Computed values

* Hf3 Pd1 Zn2 (P4mm): r²SCAN Hf-5d N(E_F) per eV per Hf atom 0.77, Pd-4d N(E_F) per eV per Pd atom 0.16, Zn-3d N(E_F) per eV per Zn atom 0.015
* ordered GeSe₀.₅S₀.₅ (P2₁/m): r²SCAN dimensionless Fröhlich hole–LO-phonon coupling strength 0.70, Fröhlich α for electrons 0.46